r2SCAN run on Nb4WSi3 (I4/mcm) finished: unit cell volume = 500.2 Å³, number of atoms in the cell = 32
PBEsol run on GeSi13 (Cm) finished: unit cell volume = 568.6 Å³, number of formula units Z = 2